Compound  Space group  Method  Volume [Å³ per atom]
ErRhGe  Pnma  DFT (r2SCAN)  18.2